Calculated properties

Ta<sub>4</sub>Rh<sub>5</sub>Ir<sub>4</sub> [I4/m, tetragonal] | r²SCAN | interband ε<sub>2</sub> at 0.5 eV 98 | interband ε<sub>2</sub> at 0.75 eV 66 | interband ε<sub>2</sub> at 1 eV 46 | interband ε<sub>2</sub> at 1.25 eV 41 | interband ε<sub>2</sub> at 1.5 eV 37 | interband ε<sub>2</sub> at 2 eV 31